Calculated properties

We ran DFT (r2SCAN) on Ag8In2Ga3 [P2/m, No. 10] and found that its interband ε2 (0.5 eV) is 155, its interband ε2 (0.75 eV) is 78, its interband ε2 (1 eV) is 46, its interband ε2 (1.25 eV) is 35, its interband ε2 (1.5 eV) is 30 and its interband ε2 (2 eV) is 17.

When Ta2Cr4Si5 [Ibam, No. 72] is calculated with DFT (r2SCAN), the mean Bader basin volume (Ta) is 13.9 Å³, the mean Bader basin volume (Cr) is 10.4 Å³ and the mean Bader basin volume (Si) is 14.7 Å³.

When Ag5PTe6 [C2/m, No. 12] is calculated with r2SCAN+rVV10, the states at the Fermi level per eV per atom of its element (Ag 4d) is 0.15, the states at the Fermi level per eV per atom of its element (P 3p) is 0.15, the states at the Fermi level per eV per atom of its element (Te 5s) is 0.014 and the states at the Fermi level per eV per atom of its element (Te 5p) is 0.70.

We ran DFT (r2SCAN) on Sc3SnB [Pm-3m, No. 221] and found that its phonon energy below which half of the resistivity at 77 K lies is 20 meV.